formula & symmetry & method & electronic specific-heat coefficient γ [mJ/(mol K²)] \\
\hline
Ta6Mo & I4/mmm & PBEsol+DMFT & 21.350 \\
Si$_{6}$MoWCo$_{4}$ & I4/mmm, No. 139 & PBEsol+DMFT & 21.52 \\
NiAs-type TiSe & - & PBEsol+DMFT & 4.872 \\
VAl$_{5}$ & P6$_{3}$22, No. 182 & PBEsol+DMFT & 16.950 \\